DFT results

Compound & Space group & Method & Remark & Result & experiment \\
\hline
KNa2NpCl6 & R3, No. 146 & r2SCAN+rVV10 & - & volume 28.2 Å³/atom & - \\
amorphous 22GeO2·78TeO2 & - & r2SCAN+rVV10 & a learned potential made the glass & optical dielectric constant 4.18; static relative permittivity 17.3 & - \\
gadolinium pyrogermanate (Gd2Ge2O7) & C2/m, No. 12 & r2SCAN & - & elastic stiffness C11 253 GPa; elastic stiffness C12 89.8 GPa; elastic stiffness C13 103 GPa; elastic stiffness C22 156 GPa; elastic stiffness C23 105 GPa; elastic stiffness C33 173 GPa & - \\
zinc-blende AlAs & F-43m & r2SCAN+rVV10 & - & density 3.73 g cm⁻³; cohesive energy 4.01 eV atom⁻¹ & density 3.76 g/cm³ (cubic, 300 K), cohesive energy 178 kcal/mol (four-coordinate structure) \\
Be2Ga3BO8 & R3, No. 146 & r2SCAN & - & density 4.34 g cm⁻³; energy relative to competing phases 46 meV atom⁻¹; cohesive energy 5.60 eV atom⁻¹ & - \\
VPt8Ga2 & C2/m, No. 12 & r2SCAN & - & enthalpy of formation -0.44 eV atom⁻¹ & - \\
K2Na2Nd4Nb2O13 & C2/c, No. 15 & r2SCAN & - & Vzz(K) 1.11 ×10²¹ V/m²; asymmetry parameter η of the K EFG tensor 0.75; magnitude of the K quadrupole coupling constant 1.62 MHz; highest NQR transition frequency for K 0.882 MHz; Vzz(Na) 0.64 ×10²¹ V/m²; asymmetry parameter η of the Na EFG tensor 0.09 & - \\
Cs2LiPS4 & P-1 & r2SCAN+rVV10 & - & energy above the hull (EAH) 14 meV atom⁻¹; cohesive energy 3.58 eV atom⁻¹; density 3.23 g cm⁻³ & - \\
Na4MgSi2Se6 & C2, No. 5 & r2SCAN & - & valence-band hole effective mass at an angle of 6° to a 1.1 mₑ; hole effective mass along b 4.0 mₑ; m* of holes at 6° from the normal to (001) 12 mₑ & - \\
potassium tetrachlorozincate (K2ZnCl4) & Pnma, No. 62 & HSE06 & - & computed electronic band gap 5.96 eV & - \\
Cs2YbP2O7 & Cm & HSE06 & - & computed minimum direct band gap 2.33 eV; computed energy gap including spin-orbit interaction 1.72 eV; computed smallest same-k valence-to-conduction gap with SOC 1.72 eV & - \\
Gd2ZnPo2O6(SO4)2 & P-1, No. 2 & r2SCAN & - & shortest S–O bond length 1.48 Å; shortest Po–O bond length 2.00 Å; shortest Zn–O bond length 2.00 Å; shortest Gd–O bond length 2.25 Å & - \\
Cd3Sn2Te5 & C2/m, No. 12 & TASK & - & electronic density of states near the Fermi level (within about 0.2 eV) 0.140 states/eV per atom & - \\
Mn4Fe & I4/m, No. 87 & MACE-MPA-0 (machine-learned potential) & doubtful: it relaxed to a cell whose proportions differ from the given one's by over 8% & Voigt–Reuss–Hill shear modulus 75.33 GPa; Young's modulus (Voigt–Reuss–Hill average) 187.9 GPa; c11 237.1 GPa; c12 24.30 GPa; c13 107.9 GPa; c33 159.3 GPa & - \\
CaAl3BO7 & C2, No. 5 & HSE06 & - & computed electronic band gap 5.97 eV & - \\
AgTlO2 & R-3m, No. 166 & BLYP & - & compression modulus 73 GPa & - \\